Crystal & Symmetry & Case & Theory & Remark & Result & expt. \\
\hline
KPH & P1, No. 1 & -3% [100] uniaxial strain & vdW-DF2 & - & hole mass (harmonic mean over directions) 1.369 m_e & - \\
Cu2B2S3Se & C2, No. 5 & - & mBJ & - & hole mass (harmonic mean over directions) 0.848 m_e & - \\
Al4SiC4 & P63mc, No. 186 & P = 4.5 GPa & r2SCAN-L & - & hole mass (harmonic mean over directions) 1.131 m_e & - \\
6H-Ba3SrTa2O9 & - & biaxially strained by +1.6% in the (0001) plane & r²SCAN & doubtful & hole mass (harmonic mean over directions) 4.576 m_e & - \\
Cs2ThCl4I2 & C2/m & - & PBEsol & doubtful & hole mass (harmonic mean over directions) 3.717 m_e & - \\
C3H5NO2 & P-1, No. 2 & - & r2SCAN+D3(BJ) & doubtful & hole mass (harmonic mean over directions) 3.259 m_e & - \\
pyrite-type GeN2 & Pa-3, No. 205 & biaxially strained by +0.5% in the (001) plane & r²SCAN & - & hole mass (harmonic mean over directions) 0.491 m_e; energy relative to the unstrained cell 0.693 meV/atom; mean in-plane stress, positive in tension 3.030 GPa & - \\
beta-SnS & Cmcm & +2% biaxial strain in the (010) plane & LMBJ & - & hole mass (harmonic mean over directions) 0.185 m_e & unstrained SnS (orthorhombic, Pnma): hole mass = 0.95 m_e (density-of-states) \\